First-principles data

formula	symmetry	system	method	energy relative to the ferromagnetic start [meV per V atom]
orthorhombic Ca$_2$VO$_4$	Pbam	no spin	DFT-r2SCAN	625.7